Computed values

η-Ti₃NiAl₂O by DFT-r2SCAN => clean-limit London penetration depth (r2SCAN, with any spin-orbit correction) 131 nm, coherence length ξ of the defect-free superconductor from r2SCAN, with any correction for spin-orbit interaction 326 nm, product λ⟨ω²⟩ of EPC constant and mean square phonon frequency in r2SCAN, with any SOC correction 415 meV², ωln 27.7 meV